DFT results

At the DFT (LDA) level, Ca2CdAsSb (Cmc21) shows a cell volume V of 522.1 Å³ and a number of formula units Z of 4. At the DFT-r2SCAN level, Ca3LaGaSb4 (Cmc2_1) shows a volume of the conventional unit cell of 1126 Å³ and a number of formula units Z of 4. According to DFT (LDA), Li2TaNbO6 (C2/c) has a volume of the unit cell of 456.2 Å³ and a number of formula units Z of 4. At the DFT-r2SCAN level, MgCd5S3Se3 (P3m1) shows a cell volume (Z = 1) of 319.8 Å³ and a volume per atom of 26.65 Å³. At the DFT-PBEsol level, GaAl5P4As2 (Cm) shows a unit cell volume of 508.7 Å³ and a number of formula units Z of 2. According to DFT-HSE06, Rb2Pb2S3 (C2/m) has a conventional cell volume of 488.9 Å³ and a number of atoms in the cell of 14. At the DFT-r2SCAN level, A15 Nb3Os (Pm-3n) shows a unit cell volume of 136.3 Å³, a number of formula units Z of 2 and a volume per atom of 17.04 Å³. At the DFT (LDA) level, YScSb2O8 (I-4m2) shows a unit cell volume of 321.4 Å³ and a number of atoms in the cell of 24. At the DFT-r2SCAN level, Mg2CdO3 (Cmcm) shows a conventional cell volume (Z = 4) of 259.5 Å³. According to r²SCAN+rVV10, C18H16N2O2 (Pnc2) has a cell volume V of 664.2 Å³ and a number of atoms in the cell of 76. At the DFT (LDA) level, CsPS3 (Immm) shows a volume of the conventional unit cell (20 atoms) of 539.4 Å³. At the OFR2 level, ZrRhPt (P6_3/mmc) shows a unit cell volume of 97.84 Å³ and a number of atoms in the cell of 6. At the r²SCAN+SOC level, Zr2W3Al (R-3m) shows a volume of the unit cell (hexagonal axes, Z = 3) of 326.3 Å³. At the DFT (LDA) level, WNi2 (Immm) shows a volume of the unit cell of 70.26 Å³ and a number of formula units Z of 2. At the DFT-r2SCAN level, Nb3CoFe2 (P4/mmm) shows a unit cell volume (Z = 1) of 87.37 Å³. At the rVV10 level, C4H6N2S2Ge (Pmmn) shows a cell volume (30 atoms) of 390.5 Å³.